1. Al₆C₃Te₂S in C2, monoclinic: DFT (LDA) (remark: doubtful: it includes the strain energy of another functional's geometry) mixing energy relative to Al₂CS and Al₂CTe in the P4̄m2 structure 30.06 meV atom⁻¹